Computed values

formula  symmetry  case  theory  result
Hf5Mn4Fe  P4/mmm  -  r²SCAN  E_f -0.03 eV per atom
V2MoO8  Cmm2  -  r2SCAN+SOC  spin splitting ΔEVB 0.00 meV; conduction-electron spin splitting 0.00 meV
Au4Ag2Sn3  C2/m  -  TM  E_f -0.10 eV per atom
(012)-oriented KCuSe2 surface  Pmmm  -  r2SCAN+rVV10  work function 4.54 eV
NTP  R-3c  -  HSE  high-frequency dielectric constant 3.23; index of refraction 1.80; n_max − n_min 0.011; normal-incidence reflectance below the band gap 0.081; optical polarizability 23.3 Å³ per formula unit
MoIr7  Fm-3m  -  r²SCAN  density ρ 20.91 g/cm^3; mean nearest-neighbour distance 2.725 Å; a 7.707 Å; mean Mo-site bond distance (CN = 12) 2.725 Å
tricalcium diphosphide  Ia-3  evaluated at temperature T = 600 K  r2SCAN+rVV10  percentage ratio of third-order to harmonic forces under classical thermal sampling 26; percentage contribution of four-phonon processes to the scattering of heat-carrying phonons 6; coherence contribution to lattice thermal conductivity in percent 20
Ag2Be2F7  C2/m  -  r²SCAN  shortest Be–F distance 1.54 Å; shortest Ag–F distance 2.21 Å
CaAgScSe3  P21/m  -  r²SCAN  elastic stiffness constant C11 67.7 GPa; elastic stiffness constant C12 28.9 GPa; elastic stiffness constant C13 52.9 GPa; elastic stiffness constant C22 115 GPa; elastic stiffness constant C23 41.6 GPa; elastic stiffness constant C33 64.9 GPa
Rb2TeSe2  Cmc21  -  r2SCAN+rVV10 and r2SCAN  highest electromechanical coupling k² in the thickness-shear mode 11.5 %; maximum effective transverse piezoelectric stress constant of a clamped thin film 0.34 C/m2; energy-harvesting figure of merit FOM_max 1.1 GPa
scotlandite (lead sulphite)  -  -  r²SCAN  ratio of bulk modulus to shear modulus 2.44; vl 3.81 km/s; transverse speed of sound 1.96 km/s; average speed of sound 2.20 km/s; T_Debye 267 K; minimum phonon thermal conductivity 0.72 W/(m·K)
La3NiWO6S3  P63/m  -  r²SCAN  number of electrons in occupied 5d states per W atom 3.0; normalized first moment of the occupied W 5d projected density of states about EF -6.01 eV; number of electrons in occupied 2p states per O atom 4.8; normalized first moment of the occupied O 2p projected density of states about EF -3.92 eV; number of electrons in occupied 3p states per S atom 4.6; normalized first moment of the occupied S 3p projected density of states about EF -2.83 eV